Simulation summary

[revPBE] scheelite-type PbWO4 (I41/a): formation energy per atom = -1.8 eV atom⁻¹; vs observed: formation enthalpy = -1122 kJ/mol (298 K)
[HSE06 hybrid DFT] Al2 Cu1 Ni3(110) surface (P4/mmm), 8.2 Å thick: density of states N(E) averaged over approximately EF ± 0.2 eV = 0.391 states/eV per atom